Computed values

PET-OMAD-S (machine-learned potential) run on IrCuGa2 (P4/mmm, No. 123) finished: unit cell volume = 53.99 Å³, number of atoms in the cell = 4
PBEsol+D3(BJ) run on ordered GaTe0.5S0.5 (R3m, No. 160) finished: conventional cell volume (hexagonal axes) = 291.7 Å³, number of atoms in the cell = 12
DFT-PBEsol run on CoPd3Ge2 (P3m1, No. 156) finished: unit cell volume = 167.8 Å³, number of atoms in the cell = 12
DFT-PBEsol run on ScIrCu (Cmcm, No. 63) finished: cell volume V (12 atoms) = 187.9 Å³, volume per atom = 15.66 Å³
DFT (r2SCAN) run on V2CuNi (C2/m, No. 12) finished: unit cell volume = 191.4 Å³, number of atoms in the cell = 16
rVV10 run on PdSnS4 (C2/m) (remark: doubtful: it relaxed to a cell whose proportions differ from the given one's by over 8%) finished: volume of the unit cell = 255.3 Å³, number of atoms in the cell = 12
DFT (r2SCAN) run on NbCoSn half-Heusler finished: volume of the unit cell = 208.5 Å³, number of atoms in the cell = 12
PET-MAD-S 1.6 (machine-learned potential) run on Tl8C4Te2SeS (R3m) finished: volume of the conventional unit cell (hexagonal axes) = 1222 Å³, number of atoms in the cell = 48
r²SCAN+rVV10 run on Rb2KBiBr6 (I4/m) finished: cell volume V (20 atoms) = 766.4 Å³
vdW-DF-cx run on Tl2ZrO3 (P21/m) finished: cell volume (12 atoms) = 212.8 Å³
PBE+U run on Gd5Cd2Sb6 (Pbam, No. 55) finished: volume of the unit cell (Z = 2) = 759.2 Å³
DFT (r2SCAN) run on IrAsF6 (R-3, No. 148) finished: cell volume V (hexagonal axes, 24 atoms) = 315.2 Å³
DFT-PBE run on tetragonal CsAuBr3 perovskite (I4/mmm, No. 139) finished: unit cell volume (Z = 4) = 745.6 Å³, volume per atom = 37.28 Å³
hybrid DFT (HSE06) run on W2NbMo (P-1, No. 2) finished: cell volume V (8 atoms) = 128.9 Å³, volume per atom = 16.12 Å³
PET-OMat-S (machine-learned potential) run on Cd5Li4 (I4/mmm, No. 139) finished: unit cell volume = 358.3 Å³, number of formula units Z = 2
DFT (LDA) run on W2RuCo (P4/mmm) finished: unit cell volume = 53.69 Å³, number of atoms in the cell = 4
PET-OMat-S (machine-learned potential) run on FeRu3P4 (C2, No. 5) finished: unit-cell volume = 216.3 Å³, number of formula units Z = 2
r²SCANh run on SrBi2Te4 (R-3m, No. 166) finished: cell volume V (hexagonal axes) = 772.0 Å³, number of atoms in the cell = 21
DFT-PBEsol run on Be2SnSiPAs3 (P1, No. 1) finished: cell volume V = 157.8 Å³, number of formula units Z = 1
DFT (r2SCAN) run on Na2AgAuTe2 (P-6m2) finished: cell volume V (Z = 1) = 159.6 Å³
DFT-PBEsol run on Mg2SeTe (R3m, No. 160) finished: unit cell volume (hexagonal axes) = 355.3 Å³, number of formula units Z = 3
rVV10 run on 1T-titanium diselenide finished: volume of the conventional unit cell (Z = 1) = 67.33 Å³
r²SCAN+rVV10 run on Mn3AlN (Pm-3m, No. 221) finished: unit-cell volume (Z = 1) = 60.25 Å³, volume per atom = 12.05 Å³
r²SCAN+rVV10 run on RhTe4 (P21/c) finished: cell volume V = 276.3 Å³, number of atoms in the cell = 10
PET-MAD-S 1.6 (machine-learned potential) run on ordered Mg0.5Zn0.25Hg0.25Te (Amm2, No. 38) finished: conventional cell volume = 1048 Å³, number of atoms in the cell = 32
PBE+D3(BJ) run on CaCdZn6S8 (P-42m, No. 111) finished: cell volume = 346.6 Å³, number of formula units Z = 1
PET-OMat-S+D3(BJ) (machine-learned potential) run on neon (Fm-3m, No. 225) finished: unit cell volume (4 atoms) = 86.55 Å³
DFT (r2SCAN) run on TiSn3O8 (Immm, No. 71) finished: volume of the unit cell = 280.3 Å³, number of atoms in the cell = 24
DFT-PBE run on CaMn4O8 (R-3m, No. 166) finished: volume of the unit cell (hexagonal axes, Z = 3) = 473.3 Å³, volume per atom = 12.13 Å³
DFT-PBEsol run on WCo2Ni (I4/mmm) finished: volume of the conventional unit cell = 90.60 Å³, number of atoms in the cell = 8
r²SCAN+rVV10 run on TaVW2S8 (Pmm2, No. 25) finished: unit-cell volume = 219.8 Å³, number of formula units Z = 1
MACE-MPA-0 (machine-learned potential) run on Sn4Ge3Pb3 (Imm2, No. 44) finished: cell volume V = 671.8 Å³, number of atoms in the cell = 20, volume per atom = 33.59 Å³